| Compound | Symmetry | Case | Theory | κ_ph [W m⁻¹ K⁻¹] | κ_L (isotopically pure) [W m⁻¹ K⁻¹] | Lattice thermal conductivity at a grain size of 100 nm [W m⁻¹ K⁻¹] | Lattice heat diffusivity [mm²/s] | C_V/V [MJ/(m³ K)] | Heat-capacity-weighted anharmonic phonon linewidth as a percentage of frequency |
|---|---|---|---|---|---|---|---|---|---|
| Sc2Ba3TeO9 | P63mc | temperature: 600 K | DFT (r2SCAN) | 1.4 | 1.4 | 1.3 | 0.53 | 2.66 | 7.1 |